HSE predicts that K2TaNbO6 [Fm-3m] (remark: doubtful: it includes the strain energy of another functional's geometry) has an energy relative to the Cm structure of 5.55 meV/atom.